First-principles data

Crystal, Theory, Volume of the conventional unit cell (Z = 4) [Å³]
B1 cadmium telluride, DFT-r2SCAN, 225.8